First-principles data

At the PBEsol level, BeZnCd2S4 (P-42m) shows an ε(0) of 9.3. According to r²SCAN and r²SCAN+rVV10, Bi2Se3 (P-3m1) has an ε(0) of 49.4. When Bi2Se3 (R-3m) is measured, the static permittivity is 113 (in the basal plane). According to r²SCAN+U and HSE06, FeZr₃F₁₅ (R-3c, rhombohedral) has an ε(0) of 11.0. At the r2SCAN level, K2GeH6 (P-3m1) (on the lattice of K2SiH6) shows an ε(0) of 7.2. At the r2SCAN level, Sr₃MgGeN₄ (Pnna, orthorhombic) shows an ε(0) of 16.0. According to PBEsol, Ba₂AuO₂Cl (R-3m, rhombohedral) ((11-20)-plane biaxial strain: +2%) has an ε(0) of 9.7. At the r2SCAN level, Zn₂SeTe (I-42d, tetragonal) shows an ε(0) of 10.2. According to r2SCAN, aluminum antimonide has an ε(0) of 11.5. In the lab, AlSb (F-43m) shows a static permittivity of 11.63 (cubic). According to r²SCAN+U and HSE06, Cu₈Fe₂O₅(PO₄)₄ (C2, monoclinic) has an ε(0) of 11.6. At the r2SCAN level, hexagonal Cs₂NaGaF₆ shows an ε(0) of 6.3. According to r²SCAN and PBEsol+U, CaMn₂P₂ (P-3m1, trigonal) has an ε(0) of 14.9. At the N12 level, Na2HgS2 (I4/mmm) shows an ε(0) of 7.0. At the r2SCAN level, BeMg3Te4 (Cm) (-1.5% uniaxial strain along [010], other dimensions held) shows an ε(0) of 7.8. At the r²SCAN+rVV10 and PBEsol+U level, nickel thiophosphate (C2/m, monoclinic) shows an ε(0) of 9.6. At the r2SCAN level, Sr₅Si₂N₆ (C2/c, monoclinic) shows an ε(0) of 20.2. At the r2SCAN level, AuOF (R-3, rhombohedral) shows an ε(0) of 5.0. At the PBEsol level, InAl₄PAs₄ (R3m, rhombohedral) (uniaxial strain ε = +0.75% along [0001]) (remark: doubtful) shows an ε(0) of 12.3. At the PBEsol level, RbGeAs (P3m1, trigonal) (remark: doubtful) shows an ε(0) of 15.3. At the r²SCAN and r²SCAN+rVV10 level, BaSr2CaSe4 (P2/m) shows an ε(0) of 11.8. At the r²SCAN and r²SCAN+rVV10 level, Rb₂LiVS₄ (Fddd, orthorhombic) shows an ε(0) of 6.5. According to PBEsol, GaAl₄P₅ (I-4, tetragonal) has an ε(0) of 10.9. At the r2SCAN level, SmSF (P4/nmm, tetragonal) shows an ε(0) of 15.0. According to r2SCAN, Sr₂ThLi₂Se₅ (C2/m, monoclinic) (same cell size and shape as Sr₂ThLi₂S₅) has an ε(0) of 13.1. At the r2SCAN level, MgZn5S2Se4 (Cm) shows an ε(0) of 8.7.